{"compound": "In3Ga3AlAs7", "space_group": "R3m", "method": "MACE-MPA-0 (machine-learned potential)", "volume of the unit cell (hexagonal axes) [Å³]": 1101, "number of formula units Z": 3}